crystal & space group & theory & result \\
\hline
TiScAgS$_4$ & Imma & r2SCAN+rVV10 & unit cell volume (28 atoms) 570.9 Å³ \\
HgFr$_2$GeTe$_4$ & I-42m & r2SCAN+rVV10 & unit cell volume 630.2 Å³; number of atoms in the cell 16 \\